DFT (r2SCAN) run on ordered Ti₂Si₀.₅Sn₀.₅ (space group C2/m), at the lattice parameters of Ti₄AlSn finished: resistivity ρ at 300 K = 53.5 micro-ohm cm
DFT-PBEsol run on Mo₂MnB₂ (space group P4/mbm) finished: resistivity ρ at 300 K = 39.0 micro-ohm cm
DFT (r2SCAN) run on NiAl3 (space group Pnma) finished: resistivity ρ at 300 K = 14.0 micro-ohm cm [observed: resistivity = 28.8 μΩ cm]
DFT (r2SCAN) run on MgTaZn₂ (space group Fm3̄m) (remark: doubtful: two programs disagree under PBEsol) finished: resistivity ρ at 300 K = 43.7 micro-ohm cm
DFT (r2SCAN) run on fluorite-type cobalt disilicide (space group Fm3̄m), -1% (111) biaxial strain finished: resistivity ρ at 300 K = 8.7 micro-ohm cm [observed: unstrained CoSi2 (Fm-3m): resistivity = 15 μΩ cm (single crystal, 298 K, high residual resistivity from defects)]
DFT (r2SCAN) run on Y₄PSe₂S (space group P2/m) finished: resistivity ρ at 300 K = 28.0 micro-ohm cm
DFT-PBEsol run on Ni4ZnAl3 (space group P4/mmm) finished: resistivity ρ at 300 K = 6.9 micro-ohm cm
DFT-PBEsol run on YAlB (space group Cmcm) finished: resistivity ρ at 300 K = 21.0 micro-ohm cm